Simulation summary

cubic Sc2O3 [Ia-3], vacancy of O next to interstitial H by r²SCAN => metastable ε(+3/+2) − E$_v$ 2.49 eV
zircon-type hafnium(IV) silicate, P-for-Si substitution next to a P-for-Si substitution (P$_\text{Si}$–P$_\text{Si}$) by r²SCAN (remark: some electrons of P_Si–P_Si(-6) may be the host's own; P_Si–P_Si(-6) may not be converged; the host may rearrange around P_Si–P_Si(-6)) => metastable ε(-5/-6) − E$_v$ 5.34 eV
baddeleyite-type hafnium(IV) oxide, N interstitial defect next to a S-for-O substitution (N$_\text{i}$–S$_\text{O}$) by HSE06 (remark: S_O–N_i(+8) may not be converged; S_O–N_i can rearrange into a lower defect; a level of S_O–N_i may be missing) => metastable ε(+8/+7) − E$_v$ 0.85 eV, metastable E$_c$ − ε(+8/+7) 4.83 eV
monoclinic zirconium(IV) oxide, O interstitial (O$_\text{i}$) by HSE06 => metastable ε(-1/-2) − E$_v$ 2.03 eV, metastable E$_c$ − ε(-1/-2) 3.17 eV